Simulation summary

formula & symmetry & system & functional & calculated band gap [eV] & expt. \\
\hline
rhombohedral sodium lanthanum disulfide & #166 & - & r²SCAN & 2.92 & - \\
NaRhF6 & I-4m2 & - & HSE & 2.26 & - \\
tetragonal cesium manganese phosphide (CsMnP) & #129 & - & HSE & 1.53 & - \\
tetragonal P2S6Th & #84 & - & HSE & 3.50 & - \\
trigonal magnesium mercury zinc oxide (MgHg3Zn2O6) & #156 & - & HSE & 0.00 & - \\
NaLiAl2O4 & C2/m & (010) surface, 7.1 Å film & WC & 3.18 & - \\
LiInP2O7 & P21 & - & HSE & 6.21 & - \\
wurtzite mercury(II) telluride & #186 & at 0.5 GPa & HSE & 0.00 & HgTe (F-43m) at ambient pressure: band gap = 0.0 eV (300 K) \\
LaOsGe & P4/nmm & - & r²SCAN & 0.00 & - \\
monoclinic rhodium orthovanadate & #9 & - & r²SCAN & 0.64 & - \\
hexagonal diyttrium dioxide sulfide & #164 & - & HSE & 4.15 & band gap = 4.7 eV \\
trigonal intermetallic Ag2CuTi & #156 & - & GGA-PBEsol & 0.00 & - \\
zinc-blende AlP & F-43m & -4.5% biaxial strain in the (001) plane & GW (G0W0@PBE) & 1.88 & unstrained AlP (F-43m): band gap = 2.45 eV (300 K) \\
tetragonal AlFI2O6 & #100 & - & HSE & 4.60 & - \\
monoclinic indium gallium aluminum phosphide (InGaAl2P4) & #8 & (010) facet, 3.9 Å film & HSE06@PBE & 2.75 & - \\
tetragonal intermetallic SrCa3Hg2Sn2 & #115 & - & HSE06@PBE & 0.30 & - \\
orthorhombic zinc beryllium sulfide (ZnBe4S5) & #44 & - & HSE & 3.84 & - \\
rhombohedral potassium mercury arsenide (K4HgAs2) & #166 & - & r2SCAN+rVV10 & 1.07 & - \\
NaScAs2O7 & C2 & - & HSE & 5.89 & - \\
orthorhombic sodium calcium lanthanum sulfide (NaCa2LaS4) & #65 & - & an optimally tuned hybrid with spin-orbit coupling & 4.01 & - \\
hexagonal intermetallic MnPdGa & #194 & - & r2SCAN+rVV10 & 0.00 & - \\
scheelite calcium wolframate & - & - & DD-r2SCANH with spin-orbit coupling & 6.98 & - \\
tetragonal intermetallic Ca2MgTl3 & #123 & - & GGA-PBE & 0.00 & - \\
monoclinic S7TeW4 & #8 & - & HSE06@PBE & 1.33 & - \\